Simulation summary

Calculations on FeBr2Cl (C2/c) with r2SCAN+U+rVV10 yield a magnetic moment of 0.00 μB/formula unit. With r2SCAN+rVV10, we obtain for TlNd4Te3 (thallium neodymium telluride) (I4/mmm) (remark: 4f moments left out) a magnetic moment of 0.00 μB/formula unit. With r2SCAN+U, we obtain for FeCaSi4O10 (P4/ncc) (remark: the magnetic order is undecided) a total magnetic moment of 4.0 μB/formula unit. Calculations on FeTi2O5 (iron titanium oxide) (C2/c) with r²SCAN yield a net moment per formula unit of 0.00 μB.